r2SCAN predicts that Pu3YNa4S8 (R-3m, no. 166) has an on-site magnetic moment m_Pu of 4.74 Bohr magnetons. r2SCAN+rVV10 gives thorium oxytelluride (ThOTe) (P4/nmm, no. 129) a formation energy from the elements of -2.9 eV/atom.